Crystal  Symmetry  Functional  Remark  Result
Cs₂NaGdP₂  Ibam  r²SCAN+rVV10  -  net moment per formula unit 7.00 μB
CrOBr  Pmmn  r²SCAN+rVV10  the magnetic order is undecided  magnetic moment 3.0 μB per formula unit